Simulation summary

r2SCAN+SOC predicts that β-W has a volume of the unit cell of 129.3 Å³, a number of atoms in the cell of 8 and a volume per atom of 16.16 Å³.
HSE06 hybrid DFT gives Fe3Cu in I4/mmm a conventional cell volume of 100.1 Å³ and a number of atoms in the cell of 8.
GGA-PBEsol gives In3Ga3P2As4 in C222 a volume of the conventional unit cell (24 atoms) of 586.1 Å³.
r2SCAN meta-GGA gives Hf3SnN in Cmcm a cell volume V of 351.6 Å³ and a number of formula units Z of 4.
r2SCAN meta-GGA gives Ti3Au2In in P4/mmm a unit cell volume (6 atoms) of 106.1 Å³.
CHGNet 0.3.0 (machine-learned potential) gives TiCl2 in Fm-3m a volume of the unit cell of 237.3 Å³ and a number of formula units Z of 4.
r2SCAN meta-GGA gives ScIr4CuGa2 in P4/mmm a unit-cell volume of 113.0 Å³ and a number of atoms in the cell of 8.
r2SCAN meta-GGA gives ReTcCoP in I-4 a cell volume (32 atoms) of 400.3 Å³.
DFT-LDA gives Sc2C in P-3m1 a unit-cell volume (Z = 1) of 51.04 Å³ and a volume per atom of 17.01 Å³.
r2SCAN+SOC predicts that Ag2SiTe3 in Imm2 has a cell volume V of 366.7 Å³ and a number of formula units Z of 2.
GGA-PBEsol gives Pb4SSe3 in Imma a volume of the conventional unit cell of 879.7 Å³ and a number of atoms in the cell of 32.
r2SCAN meta-GGA gives RuP3 in P-1 a volume of the unit cell of 244.8 Å³ and a number of atoms in the cell of 16.
GGA-PBE predicts that Ag2NiSn in Pm has a conventional cell volume of 140.0 Å³, a number of atoms in the cell of 8 and a volume per atom of 17.49 Å³.
r2SCAN meta-GGA gives AgAlSe2 in R-3m a unit cell volume (hexagonal axes) of 277.5 Å³ and a number of formula units Z of 3.
GGA-PBEsol gives KCl in Cmcm a unit-cell volume (8 atoms) of 301.0 Å³.
r2SCAN+rVV10 predicts that BaCu2GeSe4 in P3121 has a unit cell volume of 589.9 Å³, a number of formula units Z of 3 and a volume per atom of 24.58 Å³.
GGA-PBEsol gives TiWSi in P3m1 a unit-cell volume (3 atoms) of 46.83 Å³.
MACE-MPA-0+D3(BJ) (machine-learned potential) gives Hf3PtS2Se6 in P2/m a unit cell volume of 272.6 Å³ and a number of atoms in the cell of 12.
TM predicts that FePt in P4/nmm has a volume of the unit cell (4 atoms) of 54.03 Å³.
GGA-PBE gives MnCo4Al3 in Im-3m a unit cell volume (Z = 2) of 185.0 Å³.
r2SCAN meta-GGA predicts that Ti3Ru6AlSi2 in C2/m has a volume of the unit cell (48 atoms) of 645.6 Å³.
PET-OMat-S (machine-learned potential) gives TiNbCu in P4/nmm a cell volume V (6 atoms) of 94.37 Å³.
Stillinger-Weber (force field) predicts that Zn2Cd2S2SeTe in Fmm2 has a cell volume (32 atoms) of 803.3 Å³.
r2SCAN meta-GGA predicts that WCo3 in Pmmn has a cell volume V (8 atoms) of 92.88 Å³.